DFT results

La-Rh-In compound La2RhIn8 [P4/mmm], neutral indium vacancy defect (VIn), Wyckoff 2e, x = 0, y = 0.5, z = 0.5, indium-rich growth conditions / r2SCAN / energy of formation: 1.1 eV
molybdenum manganese arsenide (MoMnAs2) [Pmn2_1] / r2SCAN / saturation magnetic polarisation J_s: 0.55 T / electron spin polarisation at ε_F: -9 %
tantalum gallium silicide (Ta4GaSi) [I422] / r2SCAN / elastic constant C11: 351 GPa / elastic constant C12: 164 GPa / elastic constant C13: 140 GPa / elastic constant C33: 363 GPa / elastic constant C44: 162 GPa / elastic constant C66: 143 GPa
Ba-Ag-Al compound BaAg2Al2 [I4/mmm], (100) surface, t_film = 6.7 Å / PBEsol / E_vac − E_F: 3.2 eV
sodium indium arsenide (NaInAs) [C2/m] / HSE06 (remark: doubtful: it includes the strain energy of another functional's geometry) / E_f: -0.4 eV per atom
europium indium antimonide (Eu5In2Sb6) [Pbam] / r²SCAN+rVV10 / 400–700 nm absorption cross section per volume of a sphere in water in the small-particle limit: 8.2 μm²/μm³ / 700–1350 nm absorption cross section per volume of a sphere in water in the small-particle limit: 3.6 μm²/μm³
ordered Ga0.875Al0.125P [F-43m], aluminum vacancy defect (VAl) / r²SCAN with HSE06 band edges (remark: further charges may be stable) / zero-phonon energy for electron capture at a centre of charge -1: 1.21 eV / lattice reorganization energy λ (e⁻ capture, initial q = -1): 0.17 eV / average phonon energy for electron capture in charge state -1: 21 meV / lower limit of the Huang-Rhys parameter for electron capture at q = -1: 8.1 / classical activation energy for non-radiative electron capture by a centre of charge -1: 1.53 eV / PL band maximum ħω_max for radiative capture of a CBM electron in charge state -1: 1.03 eV
CaLaGa3S7 [P21], Ho on Ca's site / HSE06 (remark: 4f levels left out) / transition level ε(+/-) measured from the VBM: 2.80 eV / transition level ε(+/-) measured down from the CBM: 0.53 eV
rubidium gallium plutonium chloride (Rb2GaPuCl6) [P2_1/c] / r²SCAN+U / E_above_hull: 77 meV/atom / density: 3.54 g/cm^3
TaNbWCo9 [Amm2], neutral Ta-on-Co antisite (next to 8 Co, 2 Nb, 1 Ta and 1 W), 24-atom cell / optB86b-vdW / average DOS within approximately ±0.4 eV of the Fermi level: 0.903 states/eV per atom
Sc4InAlN6 [Amm2] / PBEsol / calculated energy band gap: 0.6 eV
Al2GaPd2NiHf3 [Amm2] / r2SCAN / interband ε_2 averaged over 800–2500 nm: 29
MnV2Se2S2 [C2/m] / r2SCAN / vibrational free energy F_vib at T = 50 K: 36 meV/atom / vibrational free energy F_vib at T = 100 K: 34 meV/atom / vibrational free energy F_vib at T = 200 K: 18 meV/atom / vibrational free energy F_vib at T = 298 K: -7 meV/atom / vibrational free energy F_vib at T = 600 K: -128 meV/atom / vibrational free energy F_vib at T = 1000 K: -347 meV/atom
Y-Ni-In compound Y6NiIn2 [P-62m] / r2SCAN / Y 4d PDOS at E_F (states/eV/Y atom): 0.78 / Ni 3d PDOS at E_F (states/eV/Ni atom): 0.26 / In 5s PDOS at E_F (states/eV/In atom): 0.019 / In 5p PDOS at E_F (states/eV/In atom): 0.39
Ba2Sr3Al6 [P-6m2] / r2SCAN / plasma energy: 2.23 eV / rms Fermi velocity ⟨v_F²⟩^(1/2): 2.92 ×10⁵ m/s / λ × ρ_0: 33.2 ×10⁻¹⁶ Ω m² / lowest Drude plasma frequency: 2.21 eV / maximum plasma frequency: 2.24 eV / product of resistivity and electron mean free path along the most favourable axis: 32.1 ×10⁻¹⁶ Ω m²
ZnO (zinc oxide) [I4/m] / r2SCAN / occupation n_3d per Zn atom: 9.9 / VBM-referenced center of mass of the occupied Zn 3d partial DOS: -4.57 eV / occupation n_2p per O atom: 5.4 / VBM-referenced center of mass of the occupied O 2p partial DOS: -2.86 eV